Computed values

Compound & Space group & Method & Remark & Result \\
\hline
TiVSb & No. 59 & r²SCAN & The state that began with all its spins parallel has lost its moments, and lies 78 meV per spin above this order in r2SCAN, which is far less than parallel spins do in the model. So its spins don't follow the model, and none of these values can be relied on & mean spins with what they induce (V) 1.2 μB \\
Cr2CoB2 & No. 71 & r²SCAN & - & mean spins with what they induce (Cr) 1.44 μB \\